r²SCAN+rVV10 gives thallium antimonide (TlSb) (P21/c, monoclinic) a mass density of 8.45 g cm⁻³, a cohesive energy of the solid of 2.55 eV/atom and an electronic density of states at the Fermi level N(EF) of 0.152 per eV per atom.